## rhombohedral Li₂Mg₂Te₃ (space group R3̄m)
r2SCAN+rVV10 results
volume of the conventional unit cell (hexagonal axes, 21 atoms): 599.8 Å³

## monoclinic Mg₂Nb₃O₈ (space group C2/m)
MACE-MPA-0 (machine-learned potential) results
cell volume V: 312.9 Å³
number of formula units Z: 2